| Formula | Symmetry | Theory | Result |
|---|---|---|---|
| Sr2Au2BiSb | P-6m2 | r²SCAN+rVV10 | states at the Fermi level per eV per atom of its element (Sr 4d) 0.017; states at the Fermi level per eV per atom of its element (Au 5d) 0.011; states at the Fermi level per eV per atom of its element (Bi 6s) 0.003; states at the Fermi level per eV per atom of its element (Bi 6p) 0.056; states at the Fermi level per eV per atom of its element (Sb 5s) 0.012; states at the Fermi level per eV per atom of its element (Sb 5p) 0.028 |
| Ni7GaSb2As2 | I4/mmm | r2SCAN meta-GGA | states at the Fermi level per eV per atom of its element (Ni 3d) 0.31; states at the Fermi level per eV per atom of its element (Ga 4s) 0.050; states at the Fermi level per eV per atom of its element (Ga 4p) 0.099; states at the Fermi level per eV per atom of its element (Sb 5s) 0.070; states at the Fermi level per eV per atom of its element (Sb 5p) 0.34; states at the Fermi level per eV per atom of its element (As 4s) 0.011 |
| Ni6RuPt | P4/mmm | r2SCAN meta-GGA | states at the Fermi level per eV per atom of its element (Ni 3d) 1.03; states at the Fermi level per eV per atom of its element (Ru 4d) 0.62; states at the Fermi level per eV per atom of its element (Pt 5d) 0.81 |
| AgIn6Sn3 | P21/m | r2SCAN meta-GGA | states at the Fermi level per eV per atom of its element (Ag 4d) 0.050; states at the Fermi level per eV per atom of its element (In 5s) 0.11; states at the Fermi level per eV per atom of its element (In 5p) 0.28; states at the Fermi level per eV per atom of its element (Sn 5s) 0.063; states at the Fermi level per eV per atom of its element (Sn 5p) 0.43 |
| TiSnSe4 | P2/m | r²SCAN+rVV10 | states at the Fermi level per eV per atom of its element (Ti 3d) 0.18; states at the Fermi level per eV per atom of its element (Sn 5s) 0.096; states at the Fermi level per eV per atom of its element (Sn 5p) 0.020; states at the Fermi level per eV per atom of its element (Se 4p) 0.32 |
| Y2RhPt | Amm2 | r2SCAN meta-GGA | states at the Fermi level per eV per atom of its element (Y 4d) 0.55; states at the Fermi level per eV per atom of its element (Rh 4d) 0.24; states at the Fermi level per eV per atom of its element (Pt 5d) 0.13 |
| BaCa2Mg3 | P4/mmm | r2SCAN meta-GGA | states at the Fermi level per eV per atom of its element (Ba 5d) 1.32; states at the Fermi level per eV per atom of its element (Ca 3d) 0.84 |
| AgZn15 | P-6m2 | r2SCAN meta-GGA | states at the Fermi level per eV per atom of its element (Ag 4d) 0.022; states at the Fermi level per eV per atom of its element (Zn 3d) 0.004 |
| Sc3SbTe3 | I4132 | r²SCAN+rVV10 | states at the Fermi level per eV per atom of its element (Sc 3d) 0.078; states at the Fermi level per eV per atom of its element (Sb 5s) 0.00; states at the Fermi level per eV per atom of its element (Sb 5p) 0.049; states at the Fermi level per eV per atom of its element (Te 5s) 0.00; states at the Fermi level per eV per atom of its element (Te 5p) 0.038 |
| Sr3LaMn4O12 | Pmm2 | r²SCAN+U | states at the Fermi level per eV per atom of its element (Sr 4d) 0.001; states at the Fermi level per eV per atom of its element (La 5d) 0.002; states at the Fermi level per eV per atom of its element (La 4f) 0.001; states at the Fermi level per eV per atom of its element (Mn 3d) 0.31; states at the Fermi level per eV per atom of its element (O 2p) 0.045 |
| CoPtGe4 | R-3m | r2SCAN meta-GGA | states at the Fermi level per eV per atom of its element (Co 3d) 0.31; states at the Fermi level per eV per atom of its element (Pt 5d) 0.10; states at the Fermi level per eV per atom of its element (Ge 4s) 0.036; states at the Fermi level per eV per atom of its element (Ge 4p) 0.18 |
| LaYFe2Si2 | P4mm | r2SCAN meta-GGA | states at the Fermi level per eV per atom of its element (La 5d) 0.90; states at the Fermi level per eV per atom of its element (La 4f) 0.077; states at the Fermi level per eV per atom of its element (Y 4d) 0.82; states at the Fermi level per eV per atom of its element (Fe 3d) 0.84; states at the Fermi level per eV per atom of its element (Si 3p) 0.12 |